Calculated properties

r²SCAN+rVV10 with HSE06 band edges predicts that interstitial Fe in zinc-blende InAs (F-43m) (remark: further charges may be stable) has a transition level above valence band (+2/+1) of 0.41 eV and a transition level below conduction band (+2/+1) of 0.02 eV.

r²SCAN with HSE06 band edges predicts that a vanadium vacancy (Vac_V) in brannerite-type ZnV2O6 (remark: further charges may be stable) has a transition level above valence band (+1/0) of 1.22 eV, a transition level below conduction band (+1/0) of 2.59 eV, a transition level above valence band (0/-1) of 1.47 eV, a transition level below conduction band (0/-1) of 2.35 eV, a transition level above valence band (-1/-5) of 2.46 eV and a transition level below conduction band (-1/-5) of 1.36 eV.

HSE06 gives a Sn-on-Ta substitution (Sn_Ta) in glassy Ta28.57O71.43 (site-averaged) (remark: this method failed its lab check; a learned potential made the glass) a transition level above valence band (0/-1) of 1.09 eV, a transition level below conduction band (0/-1) of 3.79 eV, a transition level above valence band (-1/-2) of 4.66 eV, a transition level below conduction band (-1/-2) of 0.22 eV, a transition level above valence band (-2/-3) of 3.30 eV and a transition level below conduction band (-2/-3) of 1.58 eV.

r2SCAN predicts that substitutional Al (Al_C) in cubic diamond (C) has a transition level above valence band (+1/0) of -0.12 eV and a transition level above valence band (0/-1) of 0.57 eV.

PBE0 gives C on B's site next to C on B's site in h-BN (P63/mmc) a transition level above valence band (+2/+1) of 2.45 eV, a transition level above valence band (+1/0) of 4.19 eV and a transition level above valence band (0/-1) of 5.61 eV.

r2SCAN gives a C-on-Si substitution (C_Si) in β-Si3N4 (remark: C_Si(-4) can rearrange into a lower defect; some electrons of C_Si(-4) may be the host's own; C_Si(-4) may not be converged) a transition level above valence band (-2/-4) of 4.72 eV.

HSE06 predicts that a Ta-on-Na antisite (Ta_Na) in NaBa3TaO6 (R-3c, rhombohedral) has a transition level above valence band (+1/0) of 4.32 eV and a transition level below conduction band (+1/0) of 0.61 eV.

HSE06 predicts that a N-on-O substitution (N_O) in RbNbO3 (P4mm, tetragonal) (on the 2c site with fractional coordinates (0.5, 0, 0.6)) has a transition level above valence band (0/-1) of 1.52 eV and a transition level below conduction band (0/-1) of 1.54 eV.

DD-RSH-CAM gives an O vacancy (V_O) in Ba2TmNbO6 (Fm-3m, cubic) (remark: further charges may be stable; 4f levels left out) a transition level above valence band (+2/+1) of 4.09 eV, a transition level below conduction band (+2/+1) of 1.53 eV, a transition level above valence band (+1/0) of 4.87 eV and a transition level below conduction band (+1/0) of 0.75 eV.

r²SCAN with HSE06 band edges predicts that a Cr-on-Mg substitution (Cr_Mg) in Mg2TaN3 (C2/m, monoclinic) (crystallographic site 2d, (x, y, z) = (0, 0.5, 0.5)) (remark: further charges may be stable) has a transition level above valence band (+4/+3) of 0.22 eV, a transition level below conduction band (+4/+3) of 1.91 eV, a transition level above valence band (+3/+2) of 0.37 eV, a transition level below conduction band (+3/+2) of 1.76 eV, a transition level above valence band (+2/+1) of 0.47 eV and a transition level below conduction band (+2/+1) of 1.66 eV.

HSE06 predicts that a Cl-on-O substitution (Cl_O) in glassy Zr16.67Si16.67O66.67 (site-averaged) (remark: this method failed its lab check; a learned potential made the glass) has a transition level above valence band (+1/0) of 4.83 eV, a transition level below conduction band (+1/0) of 0.74 eV, a transition level above valence band (0/-1) of 3.96 eV and a transition level below conduction band (0/-1) of 1.61 eV.

HSE06 gives a Se vacancy (V_Se) in CuGaSeS (I2_12_12_1, orthorhombic) a transition level above valence band (+2/0) of 0.19 eV and a transition level below conduction band (+2/0) of 1.55 eV.

HSE06 predicts that H in an interstitial position (H_i) in Y3IrO6 (R-3, rhombohedral) has a transition level above valence band (+1/-1) of 1.78 eV and a transition level below conduction band (+1/-1) of 2.07 eV.

r²SCAN with HSE06 band edges predicts that K on Ba's site in BaMg(CO3)2 (R-3) (remark: further charges may be stable) has a transition level above valence band (0/-1) of 1.42 eV and a transition level below conduction band (0/-1) of 4.83 eV.

r²SCAN with HSE06 band edges predicts that a Cu vacancy (V_Cu) in Cu2O (Pn-3m, cubic) has a transition level above valence band (0/-1) of 0.20 eV and a transition level below conduction band (0/-1) of 1.83 eV.

HSE06 gives the Ba self-interstitial (Ba_i) in Ba3In2O6 (I4/mmm, tetragonal) (remark: further charges may be stable) a transition level above valence band (+2/+1) of 2.05 eV, a transition level below conduction band (+2/+1) of 0.04 eV, a transition level above valence band (+1/0) of 2.09 eV and a transition level below conduction band (+1/0) of 0.01 eV.

HSE06 predicts that B on Ge's site next to B on Si's site in zinc-blende SiGe (F-43m) (an ordered alloy) (remark: at or just beyond a band edge in HSE06) has a transition level above valence band (0/-2) of -0.01 eV and a transition level below conduction band (0/-2) of 1.10 eV.

HSE06 predicts that Zr on Ho's site in LiHo3Ge2O8F2 (C2/c) (site 8f at 0.12 0.29 0.15) (remark: 4f levels left out) has a transition level above valence band (+1/-1) of 4.85 eV and a transition level below conduction band (+1/-1) of 1.33 eV.

DD-RSH-CAM gives a Sc-on-Bi antisite (Sc_Bi) in BiScO4 (Cmmm, orthorhombic) a transition level above valence band (-1/-2) of 2.24 eV and a transition level below conduction band (-1/-2) of 0.42 eV.

HSE06 predicts that N on O's site in Ca2HfO4 (Pbam) (site 4g at 0.23 0.04 0) (remark: further charges may be stable) has a transition level above valence band (+3/+2) of 0.50 eV, a transition level below conduction band (+3/+2) of 4.97 eV, a transition level above valence band (+2/0) of 1.19 eV, a transition level below conduction band (+2/0) of 4.27 eV, a transition level above valence band (0/-1) of 1.99 eV and a transition level below conduction band (0/-1) of 3.47 eV.

r²SCAN+rVV10 with HSE06 band edges gives Sb on As's site in Ca6Sb2AsP (P21/c) a transition level above valence band (+1/0) of 0.13 eV and a transition level below conduction band (+1/0) of 1.57 eV.

r²SCAN with HSE06 band edges predicts that the O self-interstitial (O_i) in NaErO2 (C2/c, monoclinic) (remark: 4f levels left out) has a transition level above valence band (+1/0) of 0.73 eV, a transition level below conduction band (+1/0) of 5.14 eV, a transition level above valence band (0/-1) of 3.38 eV, a transition level below conduction band (0/-1) of 2.49 eV, a transition level above valence band (-1/-2) of 3.60 eV and a transition level below conduction band (-1/-2) of 2.27 eV.

r²SCAN with HSE06 band edges gives a P-on-S antisite (P_S) in CdGa4P4S (R3m, rhombohedral) a transition level above valence band (0/-1) of 0.06 eV and a transition level below conduction band (0/-1) of 2.30 eV.

PBE0 predicts that F in an interstitial position neighboring a Sn-on-In substitution (F_i–Sn_In) in bixbyite In2O3 (remark: Sn_In–F_i(+1) is lower with its parts further apart) has a transition level above valence band (+1/0) of 0.80 eV.